Be2SiC2 [P42/nmc], (102) surface by DFT (r2SCAN) => surface ionisation energy 3.75 eV
hexagonal ZnIn2S4 [P-3m1], (0001) surface, ending in S over In, from the bulk band edges by r²SCAN+rVV10 => surface ionisation energy 4.94 eV
CdSiAsP(0 0 1) surface [No. 24], terminated by half a layer of As, with CdSi beneath, from the bulk band edges by DFT (r2SCAN) => surface ionisation energy 5.55 eV
double perovskite Ca2CoTeO6(0 0 1) surface, terminated by 2 O, with CoTe beneath, from the bulk band edges by r²SCAN+U => surface ionisation energy 6.14 eV
copper(II) hexafluoroantimonate(0 0 1) surface [No. 2], F-terminated, with F and SbF beneath, from the bulk band edges by r²SCAN+rVV10 => surface ionisation energy 9.37 eV
Sr2Ge3O8(3 1 -1) surface [No. 12], O-terminated, with O and Ge beneath, from the bulk band edges by DFT (r2SCAN) => surface ionisation energy 6.49 eV
MgB2F8 [No. 12], free-standing 2D crystal, thickness 1 layer by rVV10 => surface ionisation energy 10.73 eV
RbNaO(1 0 0) surface [No. 129], 6.1 Å thin film by hybrid DFT (HSE06) => surface ionisation energy 2.99 eV
potassium bromoplatinite(1 1 0) surface [No. 123], terminated by half a layer of K, with Br beneath, from the bulk band edges by hybrid DFT (HSE06) => surface ionisation energy 5.28 eV
CsCu3S2(0001) surface [No. 164], terminated by half a layer of Cs, with S beneath, from the bulk band edges by hybrid DFT (HSE06) => surface ionisation energy 3.41 eV
Sn3Se4 [C2/m], (001) surface, 6.2 Å film by HISS => surface ionisation energy 5.72 eV
3R-copper scandium oxide(01-12) surface, O-terminated, with CuSc beneath, from the bulk band edges by DFT (r2SCAN) => surface ionisation energy 4.83 eV
Sr2Zn2Sb2O(0001) surface [No. 194], Zn-terminated, with Sb beneath, from the bulk band edges by DFT (r2SCAN) => surface ionisation energy 4.70 eV
ZnMo2O4(1 0 0) surface [No. 227] by r²SCAN+U => surface ionisation energy 4.28 eV
cadmium(II) telluride(0 1 0) surface [No. 61], 13.8 Å thin film by WC => surface ionisation energy 5.32 eV [lab value: CdTe (F-43m): surface ionisation energy 5.9 eV (sum of gap and electron affinity)]
LiNbO3-type nickel titanium oxide(11-20) surface, O-terminated, with O and O beneath, from the bulk band edges by hybrid DFT (HSE06) => surface ionisation energy 7.35 eV
Zn2InTaN4 [Pmn21], (110) surface, ending in In over N, from the bulk band edges by DFT (r2SCAN) => surface ionisation energy 5.40 eV
Sr3VO6(0 1 0) surface [No. 36], terminated by 2 O, with O, V and 2 Sr beneath, from the bulk band edges by DFT (r2SCAN) => surface ionisation energy 6.45 eV
GdHI2(0001) surface [No. 194] by r²SCAN+rVV10 => surface ionisation energy 6.28 eV
antifluorite magnesium methanide(1 1 1) surface, Mg-terminated, with C beneath, from the bulk band edges by DFT (r2SCAN) => surface ionisation energy 3.06 eV
Cu2In2Te3S(0 0 1) surface [No. 5], terminated by half a layer of Te, with Cu beneath, from the bulk band edges by hybrid DFT (HSE06) => surface ionisation energy 5.43 eV
Ag3(NO3)2(N3) [No. 36], (1 0 0) slab, O-terminated, with Ag beneath, from the bulk band edges by hybrid DFT (HSE06) => surface ionisation energy 7.04 eV
rossite (CaV2O6·4H2O), (0 0 1) slab, H-terminated, with H and O beneath, from the bulk band edges by DFT (r2SCAN) => surface ionisation energy 8.69 eV
beta-NaCaAlF6(03-32) surface by DFT (r2SCAN) => surface ionisation energy 7.40 eV